{"formula": "C10H13N3O3", "sg": "P2_1", "xc": "r2SCAN+rVV10 shifted to the HSE06 gap", "refractive index at long wavelengths": 1.93, "electronic permittivity": 3.71, "refractive index at 589 nm": 2.25, "birefringence at long wavelengths": 0.553, "birefringence at 589 nm": 1.128, "onset of direct absorption at 1 per μm [eV]": 2.52}
{"formula": "gallium triiodide", "sg": "P2_1/c", "xc": "HSE06", "calculated least direct gap [eV]": 3.10, "calculated band gap with spin-orbit coupling [eV]": 2.80, "calculated least direct gap with spin-orbit coupling [eV]": 2.80}
{"formula": "Li2CdSn", "sg": "Fm-3m", "xc": "the RPA on formation and cohesion (on r2SCAN's orbitals)", "cohesive energy by the RPA [eV per atom]": 2.12}
{"formula": "BiSb3O8", "sg": "C2", "case": "+3% biaxial strain in the (001) plane, other dimensions held", "xc": "r²SCAN", "mean distance to the nearest neighbour [Å]": 2.019, "shortest distance from O to its first shell of neighbours [Å]": 1.984}